Within MACE-MPA-0 (machine-learned potential), Al4Te3S3 (Cm) is found to have a volume of the conventional unit cell of 574.5 Å³ and a number of formula units Z of 2.

Within DFT-r2SCAN, Zr3Ru4Ga (P4/mmm) is found to have a unit cell volume of 131.2 Å³ and a number of formula units Z of 1.

Zr2TiSn2Se10 (P3m1) was studied in r2SCAN+D3(BJ), where its unit-cell volume equals 377.1 Å³ and its number of atoms in the cell equals 15.

Within DFT-r2SCAN, Cs2CdGeSO3 (P1) is found to have a unit cell volume of 181.5 Å³ and a number of atoms in the cell of 8.

Sr6Cu7Mn4O10S6 (Cmm2) was studied in DFT-r2SCAN, where its volume of the unit cell (66 atoms) equals 956.3 Å³ and its volume per atom equals 14.49 Å³.

Within PET-OMat-S (machine-learned potential), Pb3HgS4 (P4/mmm) is found to have a unit cell volume (8 atoms) of 206.9 Å³.

Within DFT-PBE, LiYAs (P63/mmc) is found to have a unit-cell volume (Z = 2) of 115.3 Å³.

Within PET-OMat-S (machine-learned potential), Ta3Ir3Ge2Si (P-62m) is found to have a unit cell volume of 139.2 Å³ and a number of atoms in the cell of 9.